Computed values

- RbKCd2F6 (space group P4/mmm): PBEsol volume of the conventional unit cell 169.5 Å³, number of formula units Z 1
- NaFeSe2 (space group I-42d): r2SCAN+rVV10 cell volume (16 atoms) 413.3 Å³
- BiSbSeTe2 (space group R3m): PBE+D3(BJ) conventional cell volume (hexagonal axes) 460.9 Å³, number of formula units Z 3, volume per atom 30.73 Å³
- In2N (space group P6_3mc): PBEsol cell volume 102.3 Å³, number of atoms in the cell 6
- Pb5SnTe6 (space group C2/m): PBEsol unit cell volume 793.3 Å³, number of formula units Z 2
- ordered CdSe0.5Te0.5 (space group P-4m2): MACE-MPA-0 (machine-learned potential) conventional cell volume 133.4 Å³, number of atoms in the cell 4
- CaZn11 (space group I41/amd): r2SCAN conventional cell volume 744.0 Å³, number of atoms in the cell 48, volume per atom 15.50 Å³
- TaMoS (space group P4/nmm): r2SCAN unit cell volume (6 atoms) 103.0 Å³